zincite (ZnO), substitutional gallium impurity at the zinc site / DFT-HSE06 (remark: shallow levels aren't counted) / only thermodynamically stable charge state: 1 e
alpha-Ge, substitutional aluminum dopant neighboring a substitutional silicon dopant / DFT-HSE06 (remark: shallow levels aren't counted) / only thermodynamically stable charge state: -1 e